With r2SCAN+U+rVV10, we obtain for CrTl2K2Cl6 [C2/m, monoclinic] a convex hull distance ΔE_hull of 56 meV atom⁻¹, a calculated density of 3.79 g/cm3 and a ΔE_f with SOC of -1.533 eV/atom.